DFT results

TaZn2 (Fd-3m), element: Zn; PBEsol, harmonic, at constant volume; vibrational heat capacity at 298 K from PBEsol harmonic phonon calculations: 70.5 J/(mol K)
NaLi3(SO4)2 (P-3); PBEsol, harmonic, at constant volume; vibrational heat capacity at 298 K from PBEsol harmonic phonon calculations: 238 J/(mol K)
NaInSe2 (I4/mcm), element: Na; PBEsol, harmonic, at constant volume; vibrational heat capacity at 298 K from PBEsol harmonic phonon calculations: 96.4 J/(mol K)
KNbO3 (Pnma); PBEsol, harmonic, at constant volume; vibrational heat capacity at 298 K from PBEsol harmonic phonon calculations: 101.0 J/(mol K)
SrPt3P (P4mm); PBEsol, harmonic, at constant volume; vibrational heat capacity at 298 K from PBEsol harmonic phonon calculations: 117.5 J/(mol K)
Li2RhPb (F-43m); PBEsol, harmonic, at constant volume; vibrational heat capacity at 298 K from PBEsol harmonic phonon calculations: 89.6 J/(mol K)
LiPtH3 (Pm-3m); PBEsol, harmonic, at constant volume; vibrational heat capacity at 298 K from PBEsol harmonic phonon calculations: 79.0 J/(mol K)
CoF2 (Fm-3m); PBEsol, harmonic; vibrational heat capacity at 298 K from PBEsol harmonic phonon calculations: 64.5 J/(mol K); vs expt.: CoF2 (P42/mnm): heat capacity 68.8 J/(mol K) (single crystal, 298 K)
LiSc3C4 (Immm); PBEsol, harmonic, at constant volume; vibrational heat capacity at 298 K from PBEsol harmonic phonon calculations: 144.8 J/(mol K)